Within DFT (r2SCAN), YPd2Si (Pnma) is found to have an imaginary part of the interband dielectric function at 3 eV of 11 and an imaginary part of the interband dielectric function at 5 eV of 7.3. Within DFT (r2SCAN), Zr2PdAl3 (P63/mmc) is found to have an imaginary part of the interband dielectric function at 3 eV of 11 and an imaginary part of the interband dielectric function at 5 eV of 10. Within DFT (r2SCAN), BaIn4Ga2 (Cmmm) is found to have an imaginary part of the interband dielectric function at 3 eV of 12 and an imaginary part of the interband dielectric function at 5 eV of 2.3. Within r2SCAN+rVV10, PdSb3 (Im-3) is found to have an imaginary part of the interband dielectric function at 3 eV of 16 and an imaginary part of the interband dielectric function at 5 eV of 6.7. Within DFT (r2SCAN), FeCoNiIr (Pmmm) is found to have an imaginary part of the interband dielectric function at 3 eV of 20 and an imaginary part of the interband dielectric function at 5 eV of 6.1. Within DFT (r2SCAN), ScZn8 (I4/mmm) is found to have an imaginary part of the interband dielectric function at 0.5 eV of 55, an imaginary part of the interband dielectric function at 0.75 eV of 70, an imaginary part of the interband dielectric function at 1 eV of 81, an imaginary part of the interband dielectric function at 1.25 eV of 65, an imaginary part of the interband dielectric function at 1.5 eV of 52 and an imaginary part of the interband dielectric function at 2 eV of 26. Ti4GaAl (C2/m) was studied in DFT (r2SCAN), where its imaginary part of the interband dielectric function at 3 eV equals 18 and its imaginary part of the interband dielectric function at 5 eV equals 7.9. CoIrZnAl (F-43m) was studied in DFT (r2SCAN), where its imaginary part of the interband dielectric function at 0.5 eV equals 25, its imaginary part of the interband dielectric function at 0.75 eV equals 29, its imaginary part of the interband dielectric function at 1 eV equals 29, its imaginary part of the interband dielectric function at 1.25 eV equals 30, its imaginary part of the interband dielectric function at 1.5 eV equals 36 and its imaginary part of the interband dielectric function at 2 eV equals 24. Y2AuGa7 (P4mm) was studied in DFT (r2SCAN), where its imaginary part of the interband dielectric function at 0.5 eV equals 127, its imaginary part of the interband dielectric function at 0.75 eV equals 68, its imaginary part of the interband dielectric function at 1 eV equals 54, its imaginary part of the interband dielectric function at 1.25 eV equals 49, its imaginary part of the interband dielectric function at 1.5 eV equals 39 and its imaginary part of the interband dielectric function at 2 eV equals 30. Within DFT (r2SCAN), CaLaPd4Sn2 (P-6m2) is found to have an imaginary part of the interband dielectric function at 0.5 eV of 33, an imaginary part of the interband dielectric function at 0.75 eV of 15, an imaginary part of the interband dielectric function at 1 eV of 9.2, an imaginary part of the interband dielectric function at 1.25 eV of 8.0, an imaginary part of the interband dielectric function at 1.5 eV of 8.8 and an imaginary part of the interband dielectric function at 2 eV of 7.2. YRuGa2 (P21/m) was studied in DFT (r2SCAN), where its imaginary part of the interband dielectric function at 3 eV equals 12 and its imaginary part of the interband dielectric function at 5 eV equals 8.9. Pd6Ag5Te (Immm) was studied in DFT (r2SCAN), where its imaginary part of the interband dielectric function at 3 eV equals 9.3 and its imaginary part of the interband dielectric function at 5 eV equals 5.2. Within DFT (r2SCAN), ScRhAu (P63/mmc) is found to have an imaginary part of the interband dielectric function at 0.5 eV of 56, an imaginary part of the interband dielectric function at 0.75 eV of 25, an imaginary part of the interband dielectric function at 1 eV of 11, an imaginary part of the interband dielectric function at 1.25 eV of 18, an imaginary part of the interband dielectric function at 1.5 eV of 21 and an imaginary part of the interband dielectric function at 2 eV of 28. Within r2SCAN+rVV10, GeTeSe (P21/m) is found to have an imaginary part of the interband dielectric function at 0.5 eV of 27, an imaginary part of the interband dielectric function at 0.75 eV of 30, an imaginary part of the interband dielectric function at 1 eV of 19, an imaginary part of the interband dielectric function at 1.25 eV of 24, an imaginary part of the interband dielectric function at 1.5 eV of 28 and an imaginary part of the interband dielectric function at 2 eV of 20. Within DFT (r2SCAN), Y3NiRh2In3 (P-62m) is found to have an imaginary part of the interband dielectric function at 3 eV of 12 and an imaginary part of the interband dielectric function at 5 eV of 7.1. Within DFT (r2SCAN), Zr3Zn2 (C2/m) is found to have an imaginary part of the interband dielectric function at 0.5 eV of 72, an imaginary part of the interband dielectric function at 0.75 eV of 50, an imaginary part of the interband dielectric function at 1 eV of 40, an imaginary part of the interband dielectric function at 1.25 eV of 30, an imaginary part of the interband dielectric function at 1.5 eV of 27 and an imaginary part of the interband dielectric function at 2 eV of 24. Within DFT (r2SCAN), Y2Ir3ZnGe4 (P-4m2) is found to have an imaginary part of the interband dielectric function at 0.5 eV of 70, an imaginary part of the interband dielectric function at 0.75 eV of 52, an imaginary part of the interband dielectric function at 1 eV of 35, an imaginary part of the interband dielectric function at 1.25 eV of 24, an imaginary part of the interband dielectric function at 1.5 eV of 20 and an imaginary part of the interband dielectric function at 2 eV of 11. Within DFT (r2SCAN), Sc7C5 (C2/m) is found to have an imaginary part of the interband dielectric function at 0.5 eV of 13, an imaginary part of the interband dielectric function at 0.75 eV of 5.7, an imaginary part of the interband dielectric function at 1 eV of 5.5, an imaginary part of the interband dielectric function at 1.25 eV of 8.5, an imaginary part of the interband dielectric function at 1.5 eV of 10 and an imaginary part of the interband dielectric function at 2 eV of 11. KTlAgCl4 (Cmcm) was studied in r2SCAN+rVV10, where its imaginary part of the interband dielectric function at 3 eV equals 0.62 and its imaginary part of the interband dielectric function at 5 eV equals 1.8. ZnMn4S8 (F-43m) was studied in DFT (r2SCAN), where its imaginary part of the interband dielectric function at 0.5 eV equals 34, its imaginary part of the interband dielectric function at 0.75 eV equals 15, its imaginary part of the interband dielectric function at 1 eV equals 8.3, its imaginary part of the interband dielectric function at 1.25 eV equals 4.8, its imaginary part of the interband dielectric function at 1.5 eV equals 7.3 and its imaginary part of the interband dielectric function at 2 eV equals 7.9. Na2Ca2Ta3O10 (I4/mmm) was studied in DFT (r2SCAN), where its imaginary part of the interband dielectric function at 3 eV equals 0.09 and its imaginary part of the interband dielectric function at 5 eV equals 0.91. YCuAs2 (P4/nmm) was studied in DFT (r2SCAN), where its imaginary part of the interband dielectric function at 0.5 eV equals 25, its imaginary part of the interband dielectric function at 0.75 eV equals 19, its imaginary part of the interband dielectric function at 1 eV equals 12, its imaginary part of the interband dielectric function at 1.25 eV equals 11, its imaginary part of the interband dielectric function at 1.5 eV equals 11 and its imaginary part of the interband dielectric function at 2 eV equals 12. PtAgZn2 (Pmmm) was studied in DFT (r2SCAN), where its imaginary part of the interband dielectric function at 3 eV equals 7.8 and its imaginary part of the interband dielectric function at 5 eV equals 6.9. MgW4Ir5 (P4/mmm) was studied in DFT (r2SCAN), where its imaginary part of the interband dielectric function at 0.5 eV equals 38, its imaginary part of the interband dielectric function at 0.75 eV equals 28, its imaginary part of the interband dielectric function at 1 eV equals 25, its imaginary part of the interband dielectric function at 1.25 eV equals 28, its imaginary part of the interband dielectric function at 1.5 eV equals 29 and its imaginary part of the interband dielectric function at 2 eV equals 30. Y2PtAu (P21/m) was studied in DFT (r2SCAN), where its imaginary part of the interband dielectric function at 0.5 eV equals 55, its imaginary part of the interband dielectric function at 0.75 eV equals 55, its imaginary part of the interband dielectric function at 1 eV equals 37, its imaginary part of the interband dielectric function at 1.25 eV equals 27, its imaginary part of the interband dielectric function at 1.5 eV equals 18 and its imaginary part of the interband dielectric function at 2 eV equals 9.4. Hf2Ru5SiB2 (P4/mbm) was studied in DFT (r2SCAN), where its imaginary part of the interband dielectric function at 0.5 eV equals 36, its imaginary part of the interband dielectric function at 0.75 eV equals 26, its imaginary part of the interband dielectric function at 1 eV equals 19, its imaginary part of the interband dielectric function at 1.25 eV equals 11, its imaginary part of the interband dielectric function at 1.5 eV equals 12 and its imaginary part of the interband dielectric function at 2 eV equals 18. V2PdN (R3m) was studied in DFT (r2SCAN), where its imaginary part of the interband dielectric function at 0.5 eV equals 101, its imaginary part of the interband dielectric function at 0.75 eV equals 62, its imaginary part of the interband dielectric function at 1 eV equals 44, its imaginary part of the interband dielectric function at 1.25 eV equals 50, its imaginary part of the interband dielectric function at 1.5 eV equals 40 and its imaginary part of the interband dielectric function at 2 eV equals 30. Within DFT (r2SCAN), PdCu2Au (I4/mmm) is found to have an imaginary part of the interband dielectric function at 3 eV of 9.2 and an imaginary part of the interband dielectric function at 5 eV of 5.6. La2CuIn8 (P4/mmm) was studied in DFT (r2SCAN), where its imaginary part of the interband dielectric function at 3 eV equals 9.0 and its imaginary part of the interband dielectric function at 5 eV equals 6.3. Within r2SCAN+rVV10, Bi3Te (Pmmn) is found to have an imaginary part of the interband dielectric function at 0.5 eV of 35, an imaginary part of the interband dielectric function at 0.75 eV of 41, an imaginary part of the interband dielectric function at 1 eV of 33, an imaginary part of the interband dielectric function at 1.25 eV of 25, an imaginary part of the interband dielectric function at 1.5 eV of 16 and an imaginary part of the interband dielectric function at 2 eV of 6.4. Zr2Pd4Zn3 (C2/m) was studied in DFT (r2SCAN), where its imaginary part of the interband dielectric function at 0.5 eV equals 52, its imaginary part of the interband dielectric function at 0.75 eV equals 42, its imaginary part of the interband dielectric function at 1 eV equals 36, its imaginary part of the interband dielectric function at 1.25 eV equals 33, its imaginary part of the interband dielectric function at 1.5 eV equals 31 and its imaginary part of the interband dielectric function at 2 eV equals 18. Within DFT (r2SCAN), La4In3Ga (P4/mmm) is found to have an imaginary part of the interband dielectric function at 0.5 eV of 25, an imaginary part of the interband dielectric function at 0.75 eV of 40, an imaginary part of the interband dielectric function at 1 eV of 50, an imaginary part of the interband dielectric function at 1.25 eV of 43, an imaginary part of the interband dielectric function at 1.5 eV of 34 and an imaginary part of the interband dielectric function at 2 eV of 23.